{"formula": "Ti0.61Nb0.39", "source": "lab-measured", "Sommerfeld coefficient [mJ/(mol K²)]": 9.49}
{"formula": "C24Rb", "source": "lab-measured", "Sommerfeld coefficient [mJ/(mol K²)]": 6.38}
{"formula": "TaNi2Al (Heusler)", "source": "lab-measured", "Sommerfeld coefficient [mJ/(mol K²)]": 10.008}
{"formula": "UBe13 (from data above 7.5 K; Cp/T rises strongly at lower temperature)", "source": "lab-measured", "Sommerfeld coefficient [mJ/(mol K²)]": 185}
{"formula": "Tl", "source": "lab-measured", "Sommerfeld coefficient [mJ/(mol K²)]": 1.5}
{"formula": "Cr (Im-3m, bcc)", "source": "lab-measured", "Sommerfeld coefficient [mJ/(mol K²)]": 1.4}
{"formula": "Pb (normal state)", "source": "lab-measured", "Sommerfeld coefficient [mJ/(mol K²)]": 2.97}
{"formula": "CeCoIn5 (P4/mmm, HoCoGa5 type, C/T at Tc in zero field, not fully developed, 2.3 K)", "source": "lab-measured", "Sommerfeld coefficient [mJ/(mol K²)]": 300.3}
{"formula": "UCu5", "source": "lab-measured", "Sommerfeld coefficient [mJ/(mol K²)]": 210}
{"formula": "UPt3 (hexagonal)", "source": "lab-measured", "Sommerfeld coefficient [mJ/(mol K²)]": 424}
{"formula": "LuNi2B2C", "source": "lab-measured", "Sommerfeld coefficient [mJ/(mol K²)]": 19.5}
{"formula": "Pd0.9640Ni0.0360", "source": "lab-measured", "Sommerfeld coefficient [mJ/(mol K²)]": 14.5}
{"formula": "Cr2GeC (MAX phase)", "source": "lab-measured", "Sommerfeld coefficient [mJ/(mol K²)]": 26.12}
{"formula": "Ce5Rh3 (Pu5Rh3 type, high-temperature value, above magnetic transition, zero field)", "source": "lab-measured", "Sommerfeld coefficient [mJ/(mol K²)]": 220}
{"formula": "ScCo2 (zero field, at 0 K)", "source": "lab-measured", "Sommerfeld coefficient [mJ/(mol K²)]": 18.39}
{"formula": "Au (Fm-3m, fcc)", "source": "lab-measured", "Sommerfeld coefficient [mJ/(mol K²)]": 0.689}
{"formula": "CeNi", "source": "lab-measured", "Sommerfeld coefficient [mJ/(mol K²)]": 85}
{"formula": "LaNi2Cu3 (polycrystal)", "source": "lab-measured", "Sommerfeld coefficient [mJ/(mol K²)]": 8.58}
{"formula": "Ta (bcc)", "source": "lab-measured", "Sommerfeld coefficient [mJ/(mol K²)]": 5.9}
{"formula": "LaGe2", "source": "lab-measured", "Sommerfeld coefficient [mJ/(mol K²)]": 3.9}
{"formula": "Li (Im-3m, bcc)", "source": "lab-measured", "Sommerfeld coefficient [mJ/(mol K²)]": 1.69}
{"formula": "Cr", "source": "lab-measured", "Sommerfeld coefficient [mJ/(mol K²)]": 1.5}
{"formula": "Hg (β (tetragonal))", "source": "lab-measured", "Sommerfeld coefficient [mJ/(mol K²)]": 1.37}
{"formula": "YBa2Cu4O8 (normal state, observed above Tc)", "source": "lab-measured", "Sommerfeld coefficient [mJ/(mol K²)]": 10.99}